Computed values

## TiRhIr (Pnma)
r2SCAN results
unit cell volume: 172.7 Å³
number of formula units Z: 4